Simulation summary

Gallium-site magnesium (MgGa) in cubic NbGaBa2O6 in #225 was studied in r²SCAN with HSE06 band edges, where its unpaired electron count at charge +1 equals 0.00, its unpaired electron count at charge 0 equals 1 and its unpaired electron count at charge -1 equals 0.00.

Ni on Nb's site in SnNb2O6 in C2/c was studied in r²SCAN with HSE06 band edges, where its unpaired electron count at charge -2 equals 3 and its unpaired electron count at charge -3 equals 2.

Interstitial H in Na2PtH6 in Fm-3m was studied in r²SCAN with HSE06 band edges, where its unpaired electron count at charge +1 equals 0.00, its unpaired electron count at charge 0 equals 1 and its unpaired electron count at charge -1 equals 0.00.

Within r²SCAN with HSE06 band edges, oxygen-site nitrogen (NO) in orthorhombic Ga2CaO4 in #33 (Wyckoff position 4a (0.09, 0.13, 0.52)) is found to have an unpaired electron count at charge +3 of 2, an unpaired electron count at charge +2 of 1, an unpaired electron count at charge +1 of 0.00, an unpaired electron count at charge 0 of 1 and an unpaired electron count at charge -1 of 0.00.

Within r²SCAN+rVV10 with HSE06 band edges, indium-site cerium (CeIn) in rhombohedral AlInAs2 in #160 is found to have an unpaired electron count at charge 0 of 1.

Within r²SCAN with HSE06 band edges, a hydrogen interstitial (H_i) in monoclinic TiCu2Se3 in #12 is found to have an unpaired electron count at charge +1 of 0.00, an unpaired electron count at charge 0 of 1 and an unpaired electron count at charge -1 of 0.00.

Within r²SCAN with HSE06 band edges, sulfur-site chlorine (ClS) in beta-CuSCN in #186 is found to have an unpaired electron count at charge 0 of 1 and an unpaired electron count at charge -1 of 0.00.

Within r²SCAN with HSE06 band edges, oxygen-site nitrogen (NO) in orthorhombic Cd3MgO4 in #47 (1g site at (0, 0.5, 0.5)) is found to have an unpaired electron count at charge 0 of 1 and an unpaired electron count at charge -1 of 0.00.

Within r²SCAN+rVV10 with HSE06 band edges, magnesium-site manganese (MnMg) in monoclinic Zn2MgTe3 in #9 is found to have an unpaired electron count at charge 0 of 5.

A titanium-on-lithium antisite (TiLi) in monoclinic Ti6Li2O13 in #12 was studied in r²SCAN with HSE06 band edges, where its unpaired electron count at charge +3 equals 0.00 and its unpaired electron count at charge +2 equals 1.

Within r²SCAN with HSE06 band edges, a lithium interstitial (Li_i) in monoclinic AgPO3 in #14 (remark: further charges may be stable) is found to have an unpaired electron count at charge +1 of 0.00 and an unpaired electron count at charge 0 of 1.

Within r²SCAN+rVV10 with HSE06 band edges, lanthanum-site zirconium (ZrLa) in monoclinic La4N2Se3 in #15 (8f site at (0.16, 0.42, 0.57)) (remark: further charges may be stable) is found to have an unpaired electron count at charge +1 of 0.00 and an unpaired electron count at charge 0 of 1.